First-principles data

compound & space group & theory & remark & result \\
\hline
zinc cadmium tin oxide ZnCdSn2O6 & R3 & MACE-MPA-0 (machine-learned potential) & - & volume of the unit cell (hexagonal axes) 379.7 Å³; number of formula units Z 3; volume per atom 12.66 Å³ \\
vanadium gallium tin carbide V4GaSnC2 & P-6m2 & HSE06 & - & volume of the unit cell (8 atoms) 98.56 Å³ \\
Sn3S2Te & P-3m1 & LDA & - & volume of the unit cell 152.2 Å³; number of formula units Z 1; volume per atom 25.36 Å³ \\
intermetallic YCu4In & F-43m & r2SCAN & - & unit cell volume (24 atoms) 369.8 Å³ \\
silver nickel chloride AgNiCl4 & P-1 & r2SCAN+rVV10 & - & unit cell volume 257.4 Å³; number of atoms in the cell 12; volume per atom 21.45 Å³ \\
calcium ruthenium rhodium boride CaRuRhB2 & I-4m2 & r2SCAN & - & volume of the unit cell 152.5 Å³; number of formula units Z 2 \\
mercury manganese telluride HgMnTe2 & P-3m1 & LDA & doubtful: it relaxed to a cell whose proportions differ from the given one's by over 8% & cell volume 101.3 Å³; number of formula units Z 1; volume per atom 25.31 Å³ \\
Ca2SbI & R-3m & r2SCAN+rVV10 & - & unit cell volume (hexagonal axes, 12 atoms) 409.9 Å³; volume per atom 34.16 Å³ \\
ZnSnO2 & P4mm & PBEsol+D3(BJ) & - & conventional cell volume 61.99 Å³; number of atoms in the cell 4 \\
intermetallic TaPd2Cu & I4/mmm & r2SCAN & - & volume of the conventional unit cell (Z = 2) 116.1 Å³ \\
intermetallic Fe2RhAl2 & Cmmm & r2SCAN & - & volume of the unit cell (Z = 4) 255.2 Å³ \\
indium gold antimonide InAu2Sb3 & P3m1 & PBE & - & volume of the conventional unit cell 191.1 Å³; number of formula units Z 1 \\
S (sulfur) & C222_1 & PET-OMAD-S+D3(BJ) (machine-learned potential) & - & unit cell volume (8 atoms) 170.9 Å³; volume per atom 21.36 Å³ \\
intermetallic InTlBi2 & I-42d & SevenNet-0 (machine-learned potential) & - & unit cell volume 659.9 Å³; number of formula units Z 4 \\
intermetallic TiTaMoAl & F-43m & EAM (force field) & - & cell volume (Z = 4) 280.2 Å³ \\
yttrium indium copper oxide YIn2Cu3O6 & C2/m & PBE+U & - & unit cell volume (Z = 2) 359.9 Å³ \\
CaTiVCoCu & P4/nmm & r2SCAN & - & unit cell volume (10 atoms) 170.6 Å³; volume per atom 17.06 Å³ \\
sodium gold hafnium oxide Na5Au3Hf4O12 & Cmcm & r2SCAN & - & unit cell volume (Z = 4) 1293 Å³; volume per atom 13.47 Å³ \\
Ca2H3Cl & P-3m1 & PET-OMat-S (machine-learned potential) & - & volume of the conventional unit cell 85.36 Å³; number of atoms in the cell 6; volume per atom 14.23 Å³ \\
B20 PtAl & - & PET-MAD-S 1.6 (machine-learned potential) & - & unit cell volume 116.4 Å³; number of formula units Z 4; volume per atom 14.55 Å³ \\
titanium niobium arsenide TiNbAs & Pnma & r2SCAN & - & cell volume V 200.2 Å³; number of atoms in the cell 12 \\
Zn2SnSiO6 & R3 & rigid-ion Morse (force field) & - & conventional cell volume (hexagonal axes, 30 atoms) 303.8 Å³; volume per atom 10.13 Å³ \\
NaAgGaBO4 & I-4 & MACE-MPA-0 (machine-learned potential) & - & unit cell volume 181.5 Å³; number of formula units Z 2 \\
intermetallic W3Mo & Immm & PET-MAD-S 1.6 (machine-learned potential) & - & conventional cell volume 127.0 Å³; number of formula units Z 2 \\